Simulation summary

DD-RSH-CAM run on Sc(TeO3)F (Pnna), O vacancy, site 8e at 0.06 0.55 0.59 finished: (0/2+) CTL above the VBM = 3.01 eV, (0/2+) CTL below the CBM = 2.92 eV, (2-/0) CTL above the VBM = 4.40 eV, (2-/0) CTL below the CBM = 1.54 eV
HSE06 run on CaO₆Y₂Zr (R3, No. 146), Hᵢ finished: (1-/1+) CTL above the VBM = 4.06 eV, (1-/1+) CTL below the CBM = 2.17 eV
r2SCAN with HSE06 band edges run on Al₂Ca₂Hf₂O₉ (Pbcn, No. 60), F_O, Wyckoff position 8d at (0.01, 0.23, 0.93) (remark: further charges may be stable) finished: (0/1+) CTL above the VBM = 5.60 eV, (0/1+) CTL below the CBM = 1.25 eV
HSE06 run on AsP₃Sn₂Zn₂ (C2, No. 5), V_Zn finished: (1+/2+) CTL above the VBM = 0.44 eV, (1+/2+) CTL below the CBM = 0.96 eV